{"compound": "KSrCuBr5 (potassium strontium copper bromide)", "space_group": "C2/c, No. 15", "method": "r2SCAN+U+rVV10", "average QTAIM charge of K [e]": 0.87, "average QTAIM charge of Sr [e]": 1.59, "average QTAIM charge of Cu [e]": 0.84, "average QTAIM charge of Br [e]": -0.66}
{"compound": "Zn2MnF6 (zinc manganese fluoride)", "space_group": "R3, No. 146", "method": "r2SCAN+U", "average QTAIM charge of Zn [e]": 1.52, "average QTAIM charge of Mn [e]": 1.66, "average QTAIM charge of F [e]": -0.78}
{"compound": "Rb2U3ZrO12 (rubidium uranium zirconium oxide)", "space_group": "R-3m, No. 166", "method": "r2SCAN", "average QTAIM charge of Rb [e]": 0.93, "average QTAIM charge of U [e]": 3.04, "average QTAIM charge of Zr [e]": 2.72, "average QTAIM charge of O [e]": -1.14}
{"compound": "TiPt3Al2", "space_group": "P-3m1", "method": "r2SCAN", "average QTAIM charge of Ti [e]": 1.61, "average QTAIM charge of Pt [e]": -1.94, "average QTAIM charge of Al [e]": 2.10}
{"compound": "NpTiS3 (neptunium titanium sulfide)", "space_group": "Pnma, No. 62", "method": "r2SCAN", "average QTAIM charge of Np [e]": 1.87, "average QTAIM charge of Ti [e]": 1.71, "average QTAIM charge of S [e]": -1.19}
{"compound": "Ba2CdSi2O7", "space_group": "P-421m", "method": "r2SCAN", "average QTAIM charge of Ba [e]": 1.65, "average QTAIM charge of Cd [e]": 1.31, "average QTAIM charge of Si [e]": 3.30, "average QTAIM charge of O [e]": -1.60}
{"compound": "intermetallic Ac2TlIn", "space_group": "Fm-3m, No. 225", "method": "r2SCAN", "average QTAIM charge of Ac [e]": 1.35, "average QTAIM charge of Tl [e]": -1.31, "average QTAIM charge of In [e]": -1.39}
{"compound": "C12H9ClN2O4S", "space_group": "Cc, No. 9", "method": "r2SCAN+rVV10", "average QTAIM charge of C [e]": 0.04, "average QTAIM charge of H [e]": 0.15, "average QTAIM charge of O [e]": -0.94, "average QTAIM charge of N [e]": -0.50, "average QTAIM charge of S [e]": 3.15, "average QTAIM charge of Cl [e]": -0.23}
{"compound": "Hf3TiIn2C2", "space_group": "P3m1", "method": "r2SCAN", "average QTAIM charge of Hf [e]": 1.60, "average QTAIM charge of Ti [e]": 1.50, "average QTAIM charge of In [e]": -0.89, "average QTAIM charge of C [e]": -2.26}
{"compound": "NbGe (niobium germanide)", "space_group": "Cmcm, No. 63", "method": "r2SCAN", "average QTAIM charge of Nb [e]": 0.85, "average QTAIM charge of Ge [e]": -0.85}
{"compound": "Rb2Y2Te3S", "space_group": "P3m1", "method": "r2SCAN+rVV10", "average QTAIM charge of Rb [e]": 0.78, "average QTAIM charge of Y [e]": 1.92, "average QTAIM charge of Te [e]": -1.31, "average QTAIM charge of S [e]": -1.45}
{"compound": "intermetallic Fe5Co", "space_group": "P-1, No. 2", "method": "r2SCAN", "average QTAIM charge of Fe [e]": 0.04, "average QTAIM charge of Co [e]": -0.20}
{"compound": "Cs3PbCd2Cl9 (cesium lead cadmium chloride)", "space_group": "P-3m1, No. 164", "method": "r2SCAN+rVV10", "average QTAIM charge of Cs [e]": 0.89, "average QTAIM charge of Pb [e]": 1.33, "average QTAIM charge of Cd [e]": 1.23, "average QTAIM charge of Cl [e]": -0.72}
{"compound": "Pd6Zn2As (palladium zinc arsenide)", "space_group": "P42/mnm, No. 136", "method": "r2SCAN", "average QTAIM charge of Pd [e]": -0.22, "average QTAIM charge of Zn [e]": 0.55, "average QTAIM charge of As [e]": 0.21}
{"compound": "TaRh3Al2", "space_group": "P4/mmm", "method": "r2SCAN", "average QTAIM charge of Ta [e]": 1.16, "average QTAIM charge of Rh [e]": -1.78, "average QTAIM charge of Al [e]": 2.08}
{"compound": "intermetallic BaCaAgAu", "space_group": "Amm2, No. 38", "method": "r2SCAN", "average QTAIM charge of Ba [e]": 1.16, "average QTAIM charge of Ca [e]": 1.36, "average QTAIM charge of Ag [e]": -1.05, "average QTAIM charge of Au [e]": -1.47}